Computed values

We ran PBEsol+DMFT on orthorhombic NiGe in Pnma and found that its electronic heat capacity coefficient γ is 1.418 mJ/(mol K²).